LaIrSiN [P4/nmm], (100) surface, ending in LaIrSiN over LaIrSiN / r2SCAN meta-GGA / outward relaxation of surface La atoms relative to the slab center -0.23 Å / outward relaxation of surface Ir atoms relative to the slab center -0.08 Å / outward relaxation of surface Si atoms relative to the slab center 0.12 Å / outward relaxation of surface N atoms relative to the slab center -0.43 Å
triclinic Sn2CoDy [P-1, triclinic] / r2SCAN meta-GGA / worst-axis ρ0λ 102 ×10⁻¹⁶ Ω m²
Bi2Fe4O9 [Pbam] / PBEsol+DMFT at 600 K with no U on the anions, paramagnetic, at long wavelengths / static electronic refractive index (DFT+DMFT) 2.19
monoclinic B4C [Cm, monoclinic], As_C, site 2a at 0.2 0 0.99 / r2SCAN with HSE06 band edges / emission FWHM at 300 K for hole capture in charge state -1 0.52 eV
hexagonal AlAgMg2 [P63/mmc, hexagonal] / r2SCAN meta-GGA / D(E) averaged from about 0.2 eV below to about 0.2 eV above EF 0.240 states/eV per atom
C14H20CoCuN4O12 [P-1], (100) surface, ending in O over H and HO, from the bulk band edges / HSE06 hybrid DFT / surface ionization potential (IP) 6.14 eV
orthorhombic BeLaGe2 [Cmcm, orthorhombic] / r2SCAN meta-GGA / zz component of the La electric-field-gradient tensor in its principal axis system 0.72 ×10²¹ V/m² / La-site field-gradient asymmetry parameter 0.26 / La quadrupolar coupling constant CQ (absolute value) 3.60 MHz / highest-frequency La NQR line 0.766 MHz / zz component of the Be electric-field-gradient tensor in its principal axis system -0.05 ×10²¹ V/m² / Be-site field-gradient asymmetry parameter 0.95
tetragonal Al2RuNi [P4/mmm, tetragonal] / r2SCAN meta-GGA / average net Bader charge per Ni atom -1.44 e / average net Bader charge per Ru atom -2.49 e / average net Bader charge per Al atom 1.96 e
tetragonal PdNi4 [I4/mmm, tetragonal], double counting: fixed, bands: pbesol, kelvin: 600 / PBEsol+DMFT at 600 K with a fixed double counting, paramagnetic / DMFT gap in the paramagnetic phase 0.0 eV / DMFT mass renormalization 2.12 / Sommerfeld constant per formula unit calculated within DMFT 100.0 mJ/(mol K²) / largest dynamically screened local magnetic moment along a single axis in the paramagnetic phase (DMFT) 0.38 μ_B / largest instantaneous local magnetic moment along one axis from DMFT 1.05 μ_B
orthorhombic TiNaCsO3 [Cmcm, orthorhombic], at 300 K / r2SCAN meta-GGA / force from third-order IFCs as % of that from second-order IFCs at classical thermal displacements 17 / four-phonon percentage of the total scattering rate of heat-carrying phonons 11 / coherence contribution to lattice thermal conductivity in percent 7
tetragonal Pd15Fe4Te [P4/mmm, tetragonal] / r2SCAN+SOC / MCA constant -0.38 MJ/m³ / magnetocrystalline anisotropy energy -0.18 meV per magnetic atom / spin-only saturation magnetization μ₀M_s 0.69 T
Y4Hf3O12 [P-1] / r2SCAN meta-GGA / elastic constant C24 8.6 GPa / elastic constant C25 -8.7 GPa / elastic constant C26 -1.1 GPa / elastic constant C34 3.1 GPa / elastic constant C35 23.2 GPa / elastic constant C36 -13.6 GPa
Ba2ScPuO6 [P-1] / r2SCAN meta-GGA / net magnetic moment μ 0.00 Bohr magnetons per atom
tetragonal TiZrBa2N4 [P4mm, tetragonal], -1.2% biaxial strain in the (001) plane / MACE-MPA-0 (machine-learned potential) / lowest zone-center optical phonon frequency (negative if imaginary) 75.90 cm^-1
cubic Rh2MgSb [Fm-3m, cubic] / r2SCAN meta-GGA / density of states at the Fermi level with spin-orbit coupling 0.55 per eV per atom
orthorhombic C4H8N2O4 [Pbca, orthorhombic] / r2SCAN+rVV10 / average net Bader charge per C atom 1.23 e / average net Bader charge per H atom 0.33 e / average net Bader charge per O atom -1.23 e / average net Bader charge per N atom -1.32 e
triclinic GaInZnTe2Se2 [P1, triclinic], CB electrons / HSE06+SOC / Seebeck coefficient (1e+18 cm⁻³ doping, 900 K) -458 uV/K / Seebeck coefficient (1e+19 cm⁻³ doping, 900 K) -274 uV/K / Seebeck coefficient (1e+20 cm⁻³ doping, 900 K) -152 uV/K
monoclinic InYCl6 [C2, monoclinic] / HSE06+D3(BJ) / strong optical absorption onset E_onset at 10 μm⁻¹ 5.400 eV / reflectivity R(λ = 589 nm) 8.139 % / n(589 nm) 1.798 / extinction coefficient κ (λ = 589 nm) 0.000 / n(193 nm) 2.047 / extinction coefficient κ (λ = 193 nm) 0.237
monoclinic Ba2GeSi2 [C2/m, monoclinic] / r2SCAN meta-GGA / average volume per atom 29.1 Å^3/atom
monoclinic HfSc2Se4 [C2/m, monoclinic] / r2SCAN meta-GGA / ωp 1.34 eV / r.m.s. Fermi speed 2.91 ×10⁵ m/s / ρ0λ product 82.1 ×10⁻¹⁶ Ω m² / min. plasma freq. 1.25 eV / largest principal value of ωp 1.44 eV / resistivity × MFP along the best axis 69.4 ×10⁻¹⁶ Ω m²
Hf2ON2 [P1] / r2SCAN meta-GGA / shortest Hf–N bond length 2.07 Å / shortest Hf–O bond length 2.10 Å
HgN2Br2 [C2/m] / r2SCAN+rVV10 / mean Hg Bader volume 23.5 Å3 / mean N Bader volume 19.1 Å3 / mean Br Bader volume 36.8 Å3
rhombohedral nickel titanate (0001)/rhombohedral ZnPdF6(0001) heterojunction / r2SCAN+rVV10 with HSE06 band edges / band offset VBM(NiTiO3) − VBM(ZnPdF6) 1.53 eV / band offset CBM(NiTiO3) − CBM(ZnPdF6) 1.80 eV
triclinic BiGe7O15F [P1, triclinic], no spin / HSE06 hybrid DFT / density 3.91 g/cm³